| Crystal | Symmetry | Case | Method | Result |
|---|---|---|---|---|
| Ca3SeO6 | No. 14 | - | HSE06 | calculated band gap 4.81 eV |
| scheelite-type KTcO4 | I41/a | - | r²SCAN | gap slope with pressure -43.1 meV/GPa; calculated gap slope with log volume 1.08 eV; calculated least direct gap slope with log volume 1.08 eV; hydrostatic bulk modulus 25.1 GPa |
| FeAgLaCaO6 | No. 1 | - | r²SCAN+U | distance to the next valence band of its spin 0.14 eV |
| In2AuNi2Cu | No. 65 | - | PET-OMat-S (machine-learned potential) | energy of formation -0.03 eV/atom |
| Y2Co5B4 | Fmmm | - | r²SCAN | nearest neighbours (Co–B) 1.97 Å; nearest neighbours (Y–B) 2.81 Å |
| PrLa2K3S6 | No. 12 | - | r²SCAN+rVV10 | volume 28.4 Å³/atom |
| Pd5Te6 | No. 12 | - | r²SCAN | width of the hyperbolic range of photon energy 0.00 eV; chroma C* 13; lightness L* 90; redness a* -2; yellowness b* 12; least plasma energy over polarisations 4.12 eV |
| CuFe3Zr3Ge2 | No. 189 | - | r²SCAN | quadrupole coupling size (Ge) 12.4 MHz; highest NQR line (Ge) 2.07 MHz |
| Ni4Fe | No. 71 | - | r²SCAN | volume 10.8 Å³/atom |
| delafossite AlAgO2 | No. 166 | substitutional Cr impurity at the Ag site (CrAg), with 7.69% chromium | AM05 | net spin moment of the cell 5 μB; largest spin moment on one atom 4.088 μB |
| KCdCO3F | No. 188 | electron carriers | HSE06 + SOC | Seebeck coefficient at 900 K (doping 1e+18 per cm³) -560 μV/K; Seebeck coefficient at 900 K (doping 1e+19 per cm³) -363 μV/K; Seebeck coefficient at 900 K (doping 1e+20 per cm³) -177 μV/K |
| chalcopyrite CuInTe2 (001) covered by fcc Al (100), coincidence cell 2 | - | - | r²SCAN+rVV10 | shortest distance across 2.51 Å; interface dipole -1.06 eV |
| (100) AlPt2 surface | No. 62 | Al-terminated, with Pt beneath | r²SCAN | tensile surface stress averaged over directions 1.3 N/m |
| PdAuSe4 | P2/m | - | r²SCAN | nearest neighbours (Se–Se) 2.35 Å; nearest neighbours (Au–Se) 2.52 Å; nearest neighbours (Pd–Se) 2.54 Å |
| La2CaO2 | No. 139 | - | r²SCAN | shear modulus 19 GPa; Young's modulus 48 GPa |
| AlGaAg2Ca | No. 44 | - | r²SCAN | elastic constant (C11) 79.6 GPa; elastic constant (C12) 43.4 GPa; elastic constant (C13) 67.9 GPa; elastic constant (C22) 79.3 GPa; elastic constant (C23) 66.5 GPa; elastic constant (C33) 99.8 GPa |